crystal; space group; case; theory; remark; result
Ti3Zn5; I4/mmm; -; DFT (r2SCAN); -; average volume per atom 15.0 A^3/atom
ordered Rb0.2K0.8Cl; C2/m; -; r²SCAN+rVV10; -; "number of 4p electrons per rubidium atom in filled states 6.0; band center ε_4p − E_VBM of occupied Rb states -8.12 eV; number of 3p electrons per potassium atom in filled states 6.0; band center ε_3p − E_VBM of occupied K states -10.82 eV; number of 3p electrons per chlorine atom in filled states 5.8; band center ε_3p − E_VBM of occupied Cl states -0.41 eV"
La(001)–BaF2(111) interface; -; -; r²SCAN+rVV10; this method failed a lab check: a work of adhesion's change between two substrates; "work of separation W_sep 0.67 J/m^2; work of adhesion (capped at twice the metal surface energy) 0.67 J/m^2; equilibrium wetting angle θ_eq 101 °"
Sr2Bi2O2Se3; C2/m; V_{Sr} defect, in the growth limit that most favours this defect; r²SCAN with HSE06 band edges; further charges may be stable; defect formation energy with E_F halfway between the VBM and CBM 0.88 eV